First-principles data

At the DFT (r2SCAN) level, tetragonal MgMoNi₆ (space group P4/mmm) shows an atomic volume of 12 Å3/atom.
According to DFT (r2SCAN), Pd5As (space group C2/m) has a Re(ε) at 633 nm of -8.1 and an Im(ε) at 633 nm of 21.
At the DFT (r2SCAN) level, monoclinic CrSb₂ (space group C2/c) shows a C46 of -5.3 GPa.
At the r²SCAN+U level, monoclinic Y₂VO₅ (space group C2/c) shows a magnetic moment at the V site of 0.71 μ_B.
According to vdW-DF-cx, triclinic Hg₂SnGeAs₃P (space group P1) (remark: doubtful: it includes the strain energy of another functional's geometry) has a ΔEf of 0.1 eV/atom.
According to r²SCAN+rVV10, Mo2Te3S (space group P-6m2) has a mass per unit volume of 7.14 g/cm^3, an energy relative to competing phases of 63 meV atom⁻¹, a cohesive energy per atom of 4.18 eV/atom and an electronic DOS g(EF) of 0.14 per eV per atom.
At the DFT (r2SCAN) level, trigonal TlGeP (space group P3m1) shows a DOS within ~0.2 eV of EF of 0.027 states/eV per atom.
According to DFT (r2SCAN), tetragonal Cs₂RbAgGe₉ (space group P4) has a total magnetic moment per atom of 0.0 μB per atom.